At the PET-OMat-S (machine-learned potential) level, a (101)-oriented surface of RhAu4 in I4/m (10.2 Å slab) shows a surface formation energy of 1.13 J/m^2.
According to DFT-r2SCAN, Sc2Fe17C2 in C2/m has a cell volume per atom of 12.4 Å³/atom.